DFT results

Compound, Symmetry, System, Functional, Mean IS (vs. CaSnO3 or SnO2) [mm/s]
NaAgSn2I6, R3, 119Sn Mössbauer effect, r2SCAN+rVV10, 3.99
Ba2CuSn3, Fmmm, 119Sn Mössbauer effect, DFT (r2SCAN), 1.95
PdSn4Se3, Pm, 119Sn Mössbauer effect, r2SCAN+rVV10, 3.05
SrAlSn3, I4mm, 119Sn Mössbauer effect, DFT (r2SCAN), 2.24
LaNiCuSn2, P4/nmm, 119Sn Mössbauer spectrum, DFT (r2SCAN), 1.80
La3AlSn3, C2/m, 119Sn Mössbauer spectrum, DFT (r2SCAN), 1.95
La2Rh3IrSn4, P-4m2, 119Sn Mössbauer effect, DFT (r2SCAN), 1.63
SrCePd2Sn4, Amm2, 119Sn Mössbauer effect, DFT (r2SCAN), 1.87
La2AlSn8, P4/mmm, 119Sn Mössbauer effect, DFT (r2SCAN), 2.54
Ba6InSn2, Immm, 119Sn Mössbauer spectrum, DFT (r2SCAN), 2.02